According to DFT (PBEsol), BaEu₄Y in No. 123 has a volume of the unit cell (6 atoms) of 233.2 Å³.

At the DFT (PBEsol) level, Fe₅C₂ in No. 15 shows a volume of the unit cell of 246.7 Å³ and a number of formula units Z of 4.

At the revPBE level, CeZr₃ in No. 221 shows a volume of the unit cell of 100.4 Å³ and a number of formula units Z of 1.

According to r2SCAN meta-GGA, BaPdAgGa in No. 160 has a volume of the unit cell (hexagonal axes) of 300.9 Å³ and a number of formula units Z of 3.

At the DFT (PBEsol) level, Ruddlesden-Popper Sr₂TiO₄ shows a volume of the unit cell of 188.1 Å³ and a number of atoms in the cell of 14.

According to HSE06 hybrid DFT, CaZn₂ in No. 74 has a volume of the unit cell (12 atoms) of 260.8 Å³.

According to MACE-MPA-0 (machine-learned potential), CuPt-ordered InGaAs2 in R3m has a volume of the unit cell (hexagonal axes) of 321.9 Å³ and a number of atoms in the cell of 12.

At the rev-vdW-DF2 level, GaB₅N₄As₂ in No. 156 shows a volume of the unit cell of 137.4 Å³, a number of formula units Z of 1 and a volume per atom of 11.45 Å³.

At the vdW-DF2 level, CsKTe in No. 216 shows a volume of the unit cell (12 atoms) of 660.7 Å³ and a volume per atom of 55.06 Å³.

According to r²SCAN+rVV10, NaSnSi3P4 in C2/m has a volume of the unit cell (36 atoms) of 805.0 Å³.

At the r²SCAN+rVV10 level, AuNbI₆ in No. 15 shows a volume of the unit cell of 1244 Å³ and a number of atoms in the cell of 32.

According to r2SCAN meta-GGA, K₅AgO₂Te in No. 123 has a volume of the unit cell (Z = 1) of 269.0 Å³ and a volume per atom of 29.88 Å³.

According to PBE0, Na₂W₂O₇ in No. 64 has a volume of the unit cell of 1287 Å³, a number of formula units Z of 8 and a volume per atom of 14.63 Å³.

According to PET-OMat-S (machine-learned potential), Ge₉SnSi₂ in No. 8 has a volume of the unit cell of 580.4 Å³ and a number of atoms in the cell of 24.

At the PET-MAD-S 1.6 (machine-learned potential) level, Sn₃Mg₂Se₂Te₃ in No. 71 shows a volume of the unit cell (Z = 2) of 560.9 Å³.

At the DFT (PBEsol) level, Mg₅Cd₃S₈ in No. 16 shows a volume of the unit cell of 373.3 Å³ and a number of formula units Z of 1.

According to SCAN, TiRhAs in No. 216 has a volume of the unit cell (12 atoms) of 197.3 Å³ and a volume per atom of 16.44 Å³.

At the PET-OMat-S (machine-learned potential) level, ZrIr₃ in No. 194 shows a volume of the unit cell (8 atoms) of 126.5 Å³.

At the r²SCAN+D3(BJ) level, CSe₂ in No. 136 shows a volume of the unit cell of 184.4 Å³ and a number of formula units Z of 2.

According to DFT (PBEsol), α-Fe has a volume of the unit cell of 22.00 Å³, a number of atoms in the cell of 2 and a volume per atom of 11.00 Å³.

According to HSE06 hybrid DFT, Hf4AuGa in I422 has a volume of the unit cell (12 atoms) of 244.0 Å³ and a volume per atom of 20.33 Å³.

At the DFT (PBEsol) level, PtPd₃Ag₂ in No. 11 shows a volume of the unit cell (12 atoms) of 182.8 Å³.

According to MACE-MPA-0 (machine-learned potential), KHI2 in I4/mcm has a volume of the unit cell of 571.5 Å³ and a number of formula units Z of 4.

According to r2SCAN meta-GGA, Mn2Pd2Pt in Immm has a volume of the unit cell (10 atoms) of 148.3 Å³ and a volume per atom of 14.83 Å³.

At the DFT (PBEsol) level, LaTi₇O₁₂ in No. 204 shows a volume of the unit cell of 428.2 Å³ and a number of atoms in the cell of 40.

At the r²SCAN+rVV10 level, In₃Cr₂NiO₆ in No. 12 (remark: not the ground state) shows a volume of the unit cell (24 atoms) of 296.5 Å³.

According to rigid-ion Morse (force field), MgZnO₂ in No. 160 has a volume of the unit cell (hexagonal axes, 24 atoms) of 285.1 Å³ and a volume per atom of 11.88 Å³.

According to HSEsol, Ag6Si in R-3m has a volume of the unit cell (hexagonal axes, 21 atoms) of 347.0 Å³ and a volume per atom of 16.53 Å³.

According to DFT (PBE), NiCuAl₂ in No. 187 has a volume of the unit cell of 52.74 Å³ and a number of formula units Z of 1.

According to r²SCAN+U, YNiCoO₄ in No. 119 has a volume of the unit cell (14 atoms) of 164.6 Å³.

According to r2SCAN meta-GGA, Mg₂MnRuN₄ in No. 74 has a volume of the unit cell of 303.4 Å³, a number of atoms in the cell of 32 and a volume per atom of 9.480 Å³.

At the r2SCAN meta-GGA level, VNi₆Al in No. 194 shows a volume of the unit cell of 173.4 Å³ and a number of formula units Z of 2.